## FrTbZnSe3 (space group No. 63)
r²SCAN+rVV10 results
effective hole mass parallel to a: 0.27 m₀
c-axis hole effective mass: 2.2 m₀
m*_h,b: 5.5 m₀

## O in place of As at the interface of Pt(001) on GaAs(001), 1.56×10¹⁴ per cm²
HSE06 hybrid DFT results
remark: a lone dopant may differ; an idealized interface; the same calculation in r2SCAN failed its lab check on Si and Ge
Schottky barrier height for electrons: 0.57 eV
p-type Schottky barrier height: 0.78 eV

## AlB2-type MnB2 (space group No. 191)
PET-OMat (a learned potential that was trained on PBE), at its own relaxed structure and not DFT's results
formation energy from the elements: -0.26 eV atom⁻¹
lab value: formation enthalpy -94.1 kJ/mol (hexagonal, 298.15 K)

## Sc5NbRu6 (space group No. 71)
r2SCAN meta-GGA results
remark: metallic, and in good metals electrons carry most of the heat
Pugh's ductility index (B/G): 2.25
longitudinal speed of sound: 5.81 km s⁻¹
shear-wave speed c_s: 3.07 km s⁻¹
average sound velocity: 3.43 km s⁻¹
Debye characteristic temperature: 404 K
minimum lattice thermal conductivity: 1.0 W m-1 K-1

## Ac2GeBr2 (space group No. 164)
r²SCAN+rVV10 results
vertical distance between the top and bottom atoms of a layer: 7.12 Å
bulk interlayer spacing: 9.73 Å
minimum interatomic separation between neighbouring layers: 3.81 Å

## Ba2V3O9 (space group No. 4), biaxial ε_∥ = -1%, (001) plane
HSE12 results
computed bandgap: 3.63 eV

## BiScTe3 (space group R3m), holes
r²SCAN + SOC results
remark: The undoped crystal's own electrons and holes change the coefficient by 10 μV/K or more up to 10¹⁹ per cm³ at 300 K, up to 10¹⁹ at 600 K and up to 10²⁰ at 900 K, and the second set's often at heavier doping and lower temperature too. Those values hang on the gap, and on giving electrons and holes the same relaxation time. r2SCAN usually makes a gap too narrow. HSE06 gives these bands a gap of 0.02 eV
peak thermoelectric power factor per relaxation time at 300 K: 5.4 ×10¹⁰ W/(m K² s)
peak thermoelectric power factor per relaxation time at 600 K: 16 ×10¹⁰ W/(m K² s)
peak thermoelectric power factor per relaxation time at 900 K: 28 ×10¹⁰ W/(m K² s)

## NaTlPb2I6 (space group No. 146)
r²SCAN+rVV10 results
n(I 5p) per atom summed over filled states: 5.4
VBM-referenced center of mass of the occupied I 5p partial DOS: -1.55 eV

## HfPd2Au4 (space group No. 12)
r2SCAN meta-GGA results
wavelength of the reflectance dip: 410 nm
reflectance at the dip minimum: 48 %

## MgBe5N4 (space group No. 160)
r2SCAN meta-GGA results
formation energy from the elements: -1.15 eV atom⁻¹

## Mn2Co2Pd2GaAl (space group No. 115)
r2SCAN meta-GGA results
nearest-neighbour bond length d(Mn–Pd): 2.57 Å
nearest-neighbour bond length d(Pd–Al): 2.57 Å
nearest-neighbour bond length d(Co–Ga): 2.58 Å
nearest-neighbour bond length d(Mn–Co): 2.58 Å

## Fe7Ge (space group No. 139)
r2SCAN meta-GGA results
n(Fe 3d) per atom summed over filled states: 6.8
occupied Fe 3d band centre relative to E_F: -2.64 eV
n(Ge 4s) per atom summed over filled states: 1.5
occupied Ge 4s band centre relative to E_F: -9.88 eV
n(Ge 4p) per atom summed over filled states: 3.3
occupied Ge 4p band centre relative to E_F: -4.65 eV

## EuI3 (space group No. 63)
r²SCAN+rVV10 results
exfoliation energy (E_exf): 14.6 meV/Å^2
exfoliation energy without dispersion correction: 2.81 meV/Å^2

## CdZnSi2As4 (space group No. 82)
r2SCAN meta-GGA results
remark: signs depend on the cell's orientation
Pockels coefficient r63: -3.31 pm/V
Pockels coefficient r41: -3.11 pm/V
Pockels coefficient r51: 0.11 pm/V
Pockels coefficient r13: 0.10 pm/V

## Ba3SrSnO6 (space group R-3c)
r2SCAN meta-GGA results
total magnetic moment per atom: 0.00 μB per atom

## Ca3MgSe4 (space group P4/mmm)
r²SCAN+rVV10 results
E_hull: 34 meV atom⁻¹
cohesive energy (E_coh): 4.49 eV atom⁻¹
density: 3.90 g/cm3

## Mg4NiGa (space group No. 97)
AM05 results
atomic volume: 18.1 Å^3/atom

## Ba4Zr3TiO12 (space group No. 107), electron transport
r²SCAN + SOC results
peak thermoelectric power factor per relaxation time at 300 K: 16 ×10¹⁰ W/(m K² s)
peak thermoelectric power factor per relaxation time at 600 K: 44 ×10¹⁰ W/(m K² s)
peak thermoelectric power factor per relaxation time at 900 K: 61 ×10¹⁰ W/(m K² s)

## CuHg2GaSe4 (space group No. 82)
r2SCAN meta-GGA results
unit-cell parameter a: 5.928 Å
c-axis lattice parameter: 11.55 Å
density: 6.956 g/cm3
average nearest-neighbor distance ⟨d_NN⟩: 2.478 Å
d_min(Ga–first shell): 2.434 Å
longest Ga bond length in the first coordination shell: 2.434 Å

## TaVGe (space group No. 139)
WC results
remark: doubtful: it includes the strain energy of another functional's geometry
formation energy from the elements: -0.37 eV atom⁻¹

## hexagonal CdSe(0001)A on a Ga4GeO8(20-1) substrate
r²SCAN+rVV10 results
work of separation W_sep: 0.84 J/m2
minimum interfacial distance: 2.28 Å
interfacial dipole: -1.28 eV

## ScRu3Ga4 (space group Pmma)
r2SCAN meta-GGA results
average interband contribution to Im(ε) in the 800–2500 nm range: 25

## Hf2Ru3Al (space group No. 123)
r2SCAN meta-GGA results
N(E_F): 0.33 per eV per atom

## CaSeO4·2H2O (space group No. 15), electron transport
HSE06 + SOC results
thermopower at 600 K for a doping level of 1e+18 cm⁻³: -518 μV/K
thermopower at 600 K for a doping level of 1e+19 cm⁻³: -321 μV/K
thermopower at 600 K for a doping level of 1e+20 cm⁻³: -143 μV/K
thermopower at 600 K for a doping level of 1e+21 cm⁻³: -36 μV/K